Computed values

1. a-Al50N50 (at.%), nitrogen interstitial (N_i), site-averaged: DFT-HSE06 (remark: this method missed its lab check in oxides; a learned potential made the glass; often inside a band) vertical level above valence band (charge -2 to -3) 3.55 eV, vertical level below conduction band (charge -2 to -3) -0.03 eV
2. amorphous La2O3, Tl on La's site, mean over sites: DFT-HSE06 (remark: this method missed its lab check; a learned potential made the glass) vertical level above valence band (charge -1 to -2) 3.04 eV, vertical level below conduction band (charge -1 to -2) 1.72 eV, vertical level above valence band (charge -2 to -1) 0.43 eV, vertical level below conduction band (charge -2 to -1) 4.33 eV
3. a-Ta28.57O71.43 (at.%), electrons trapped by the film itself, site-averaged: DFT-HSE06 (remark: this method missed its lab check; a learned potential made the glass) vertical level above valence band (charge -1 to 0) 3.78 eV, vertical level below conduction band (charge -1 to 0) 1.10 eV, vertical level above valence band (charge -2 to -1) 3.85 eV, vertical level below conduction band (charge -2 to -1) 1.04 eV
4. O-In-Ga-Zn glass (14.3 at.% In, 14.3 at.% Ga and 14.3 at.% Zn, balance O), Cu interstitial defect, ⟨…⟩ over sites: DFT-HSE06 (remark: this method missed its lab check; a learned potential made the glass; only 1 of 6 sites gave a value) vertical level above valence band (charge 0 to +1) 2.32 eV, vertical level below conduction band (charge 0 to +1) 0.47 eV, vertical level above valence band (charge -1 to 0) 2.63 eV, vertical level below conduction band (charge -1 to 0) 0.15 eV
5. a-Zr18.18Al18.18O63.64 (at.%), substitutional indium impurity at the aluminum site (In_Al), site-averaged: DFT-HSE06 (remark: this method missed its lab check; a learned potential made the glass) vertical level above valence band (charge -1 to 0) 2.85 eV, vertical level below conduction band (charge -1 to 0) 2.34 eV, vertical level above valence band (charge -2 to -1) 2.25 eV, vertical level below conduction band (charge -2 to -1) 3.03 eV
6. a-Si42.86N57.14 (at.%), substitutional palladium impurity at the silicon site (Pd_Si), site-averaged: DFT-HSE06 (remark: this method missed its lab check in oxides; a learned potential made the glass) vertical level above valence band (charge -2 to -1) 1.16 eV, vertical level below conduction band (charge -2 to -1) 3.01 eV, vertical level above valence band (charge -3 to -2) 2.08 eV, vertical level below conduction band (charge -3 to -2) 2.13 eV
7. a-Ga40O60 (at.%), missing oxygen atom (v_O), site-averaged: DFT-HSE06 (remark: this method missed its lab check; a learned potential made the glass; only 2 of 6 sites gave a value) vertical level above valence band (charge -1 to -2) 4.87 eV, vertical level below conduction band (charge -1 to -2) -1.04 eV